First-principles data

compound & symmetry & system & theory & vacuum work function [eV] & lab value \\
\hline
AlB2-type B$_2$Cr & - & (10$\bar{1}$1) surface, terminated by B over Cr & r²SCAN & 4.94 & B2Cr (P6/mmm): work function 3.36 eV \\
Al$_2$Fe$_3$Si$_3$ & P$\bar{1}$ & (1 0 $\bar{1}$) surface, terminated by FeAl over Si & r²SCAN & 4.37 & - \\
HfCu & Cmcm & (111) surface & r²SCAN & 4.25 & - \\
Cu$_4$LaP$_3$ & P4/nmm & (1 1 2) surface & r²SCAN & 4.21 & - \\
CeRu2Si2 & I4/mmm & (001) surface, ending in half a plane of Ce over Si & r²SCAN & 2.10 & - \\
Ag$_3$Al$_5$Ba & Cmcm & (0 1 0) surface & r²SCAN & 3.78 & - \\
AgSn4 & P4/nbm & (101) surface, 8.8 Å film & r²SCAN+SOC & 4.18 & - \\
VZn & Cmme & (0 0 1) surface & r²SCAN & 4.75 & - \\
Heusler Cu$_2$GaSc & - & (1 1 0) surface, 4.3 Å film & r²SCAN & 3.72 & - \\
Ba3Al2Si2 & Immm & (011) surface, ending in half a plane of Ba over Ba and Si & r²SCAN & 2.07 & - \\
SiSrZn & P6$_3$/mmc & (10$\bar{1}$2) surface, terminated by ZnSi over 2 Sr & r²SCAN & 3.40 & - \\
AlCu$_3$Se$_4$ & I$\bar{4}$2m & (0 0 1) surface & r²SCAN+rVV10 & 5.94 & - \\
Sr3Bi2O & Cmcm & (130) surface & r²SCAN+rVV10 & 3.79 & - \\
Fe$_4$NbPt$_5$ & P4/mmm & (1 0 1) surface, 10.8 Å film & r²SCAN & 4.55 & - \\
AlCaPt & Pnma & (0 0 1) surface, terminated by Ca over Pt & r²SCAN & 2.79 & - \\
SmAu3Al7 & R-3c & (01-12) surface, ending in Au over Al & r²SCAN & 4.04 & - \\
CoMn$_2$Sn$_3$ & Cmmm & (0 1 0) surface, terminated by Sn over 2 Mn & r²SCAN & 4.23 & - \\
B2 RuTi & Pm$\bar{3}$m & (1 0 0) surface, terminated by a half-occupied layer of Ru over Ti & r²SCAN & 3.18 & - \\
Ca2PdGe3 & P6/mmm & (11-20) surface, ending in CaPdGe over CaGe2 & r²SCAN & 3.76 & - \\
layered perovskite IrO$_4$Sr$_2$ & - & (0 0 1) surface, terminated by O over Sr & r²SCAN & 2.25 & - \\
Nb$_5$Ta$_4$Zr & P4/mmm & (1 0 0) surface, terminated by ZrTa$_4$ over 5 Nb & r²SCAN & 3.51 & - \\
HfSi$_2$Ta$_3$ & Fmm2 & (1 1 0) surface, 8.8 Å film & HISS+SOC & 3.97 & - \\
Hf2Sb3 & P4/nmm & (110) surface & r²SCAN+rVV10 & 4.33 & - \\
TaMo2S6 & - & sheet & LDA & 6.06 & - \\